Simulation summary

Compound; Space group; Case; Method; Result
Ta3TiO6; R-3; (11-20) slab, O-terminated, with O (out of TaO2), TaO (out of TaO2) and TaO beneath; r²SCAN+U; specific surface energy 1.29 J/m2
Zn4PdTi5; Pmmm; -; r2SCAN; "average Bader volume per Ti atom 11.9 Å3; average Bader volume per Pd atom 21.1 Å3; average Bader volume per Zn atom 18.3 Å3"
M'-YTaO4; P2/c; O migration by the vacancy mechanism, charge: -2, path: the easiest; r²SCAN on a learned potential's paths; barrier height for migration 0.97 eV
CrBiGeO6; P4_2nm; -; r²SCAN+U; "maximum integrated spin magnetization within an atomic sphere 2.40 μ_B; avg. spin splitting (VBM − 1 eV to VBM) 0.043 eV; mean spin splitting ⟨ΔEs⟩ of the empty bands (lowest 1 eV) 0.020 eV; min E(other magnetic orders) − min E(altermagnetic orders) 0.0 meV per magnetic atom"